First-principles data

Within r2SCAN meta-GGA, monoclinic Li3Lu3S5Se (Cm) is found to have a unit cell volume of 476.6 Å³ and a number of formula units Z of 2.
Within AM05, hexagonal niobium nitride (P63mc) is found to have a unit cell volume (4 atoms) of 52.25 Å³.
monoclinic Ga6N3PSb2 (Cm) was studied in SevenNet-0 (machine-learned potential), where its unit cell volume (Z = 2) equals 490.0 Å³.
Within r2SCAN meta-GGA, rhombohedral MgSrZn2 (R3m) is found to have a unit cell volume (hexagonal axes, 12 atoms) of 304.7 Å³ and a volume per atom of 25.39 Å³.
Within DFT-LDA, rhombohedral Ge2SbV (R3m) is found to have a unit cell volume (hexagonal axes) of 229.7 Å³ and a number of atoms in the cell of 12.
Within DFT (PBE), tetragonal CSi3 (P-4m2) is found to have a unit cell volume (Z = 1) of 59.49 Å³.
monoclinic F6KNa2Tl3 (C2/m) was studied in r2SCAN meta-GGA, where its unit cell volume (24 atoms) equals 428.2 Å³.
Within PET-OMat-S (machine-learned potential), CsRb3Pt2Sb4 (Amm2) is found to have a unit cell volume of 770.3 Å³, a number of formula units Z of 2 and a volume per atom of 38.51 Å³.
Within PET-OMat-S (machine-learned potential), orthorhombic Ni5Si (Cmmm) is found to have a unit cell volume (12 atoms) of 128.5 Å³.
cubic OsSc (Pm-3m) was studied in r2SCAN meta-GGA, where its unit cell volume (Z = 1) equals 32.92 Å³ and its volume per atom equals 16.46 Å³.
Within r2SCAN+D3, monoclinic Bi2MoO6 (P21/c) (remark: D3 may have made this false) is found to have a unit cell volume of 2146 Å³ and a number of formula units Z of 16.
ruthenium was studied in SCAN, where its unit cell volume equals 26.73 Å³ and its number of atoms in the cell equals 2.
monoclinic Br8Cs2RbU (P2/m) was studied in r2SCAN+rVV10, where its unit cell volume equals 505.1 Å³, its number of formula units Z equals 1 and its volume per atom equals 42.09 Å³.
Within r2SCAN+rVV10, hexagonal GeNa2Pt (P63/mmc) is found to have a unit cell volume of 159.0 Å³, a number of atoms in the cell of 8 and a volume per atom of 19.87 Å³.
hexagonal Fe6Ge4Si2Ti (P6/mmm) was studied in r2SCAN meta-GGA (remark: doubtful: this method may have relaxed the cell to another structure than the given one), where its unit cell volume equals 170.7 Å³ and its number of atoms in the cell equals 13.
Within r2SCAN+SOC, orthorhombic AlSnTa (Imma) is found to have a unit cell volume of 270.6 Å³, a number of formula units Z of 4 and a volume per atom of 22.55 Å³.
Within r2SCAN+rVV10, orthorhombic InKMgSb2 (Pmc21) is found to have a unit cell volume (20 atoms) of 651.6 Å³ and a volume per atom of 32.58 Å³.
Within r2SCAN+rVV10, triclinic trichlorobiphenyl (P-1) is found to have a unit cell volume (Z = 2) of 513.5 Å³ and a volume per atom of 11.67 Å³.
Within SevenNet-l3i5 (machine-learned potential), tetragonal Ba2GeO6Sn (P4/mmm) is found to have a unit cell volume of 137.1 Å³ and a number of formula units Z of 1.
hexagonal C2NbTa (P-6m2) was studied in MS0, where its unit cell volume (4 atoms) equals 44.23 Å³.
Within r2SCAN+rVV10, orthorhombic KMoO6V (Pnma) is found to have a unit cell volume (36 atoms) of 499.3 Å³.
triclinic CuMnO3 (P-1) was studied in r2SCAN+U, where its unit cell volume equals 96.90 Å³ and its number of formula units Z equals 2.
tetragonal FePt6Zn (P4/mmm) was studied in DFT (PBEsol), where its unit cell volume (Z = 1) equals 115.3 Å³.
Ge2Si3Se5 (C2) was studied in r2SCAN+rVV10, where its unit cell volume (40 atoms) equals 1010 Å³.
monoclinic Ca3Ni6Y (P2/m) was studied in r2SCAN meta-GGA, where its unit cell volume (Z = 2) equals 351.8 Å³ and its volume per atom equals 17.59 Å³.
orthorhombic ClORb3 (Pnma) was studied in r2SCAN+rVV10, where its unit cell volume equals 569.8 Å³, its number of atoms in the cell equals 20 and its volume per atom equals 28.49 Å³.
cinnabar-phase HgSe (P3121) was studied in PET-OMAD-S (machine-learned potential), where its unit cell volume equals 137.4 Å³, its number of atoms in the cell equals 6 and its volume per atom equals 22.90 Å³.
Ag2ZnSiSe2Te2 (Fmm2) was studied in r2SCAN meta-GGA, where its unit cell volume (32 atoms) equals 864.5 Å³ and its volume per atom equals 27.02 Å³.
Within r2SCAN meta-GGA, orthorhombic DyGaPd (Pnma) is found to have a unit cell volume (Z = 4) of 233.0 Å³.
rhombohedral As2Cu4Sr (R-3m) was studied in r2SCAN+SOC, where its unit cell volume (hexagonal axes) equals 353.4 Å³, its number of atoms in the cell equals 21 and its volume per atom equals 16.83 Å³.
Within r2SCANh, tetragonal Al2CuN4Nb (I-4) is found to have a unit cell volume (16 atoms) of 181.9 Å³.
tetragonal Cd2MgS4Zn (P-42m) was studied in PET-OMAD-S (machine-learned potential), where its unit cell volume equals 181.6 Å³ and its number of formula units Z equals 1.